First-principles data

Formula, Space group, System, Theory, Remark, "Theoretical Eg,surf [eV]"
Ag2VF6, P42/mnm, "(101) surface, ending in Ag over F", r2SCAN+U, -, 1.21
Ba2TmCu3O6, P4/mmm, "(102) surface, ending in half a plane of Tm over O", r²SCAN, 4f levels left out, 0.00
Sr2GaSbO6, I4/m, "(100) surface, ending in 2 O over Sr2GaSbO2", r²SCAN, -, 1.42
(100) perovskite LaTmO3 surface, -, terminated by 2 O over LaO, r²SCAN, 4f levels left out, 3.67
BaNi2(PO4)2, R-3, "(0001) surface, ending in half a plane of Ba over O", r2SCAN+U, -, 4.22
GaGeO3, P-31m, "(10-11) surface, ending in O over Ga", r²SCAN, -, 0.00
(110) Tl5Te2Cl surface, "I4/mcm, #140", terminated by half a layer of Tl4Te2 over 2 Tl, r2SCAN+rVV10, -, 0.12
(130) BaCuScS3 surface, "Cmcm, #63", terminated by Cu over Ba, r²SCAN, -, 1.06
(10-10) caesium magnesium bromide surface, "P63/mmc, #194", terminated by CsBr over 2 Br, r2SCAN+rVV10, -, 4.96
(101) Rb2PdH4 surface, "P42/mnm, #136", terminated by Rb over 2 H, r²SCAN, -, 3.31
(10-1) K3La(AsO4)2 surface, "P21, #4", terminated by O over KO2, r²SCAN, -, 4.63
Cd5TeSe4, P3m1, "(11-20) surface, ending in Cd5TeSe4 over Cd5TeSe4", r2SCAN+rVV10, -, 0.43
(001) Ba2SiSe4 surface, "P21/m, #11", terminated by Ba over Se, r2SCAN+rVV10, -, 2.56
MnGa2F6, C2/c, "(010) surface, ending in 2 F over 2 F", r2SCAN+U, -, 4.13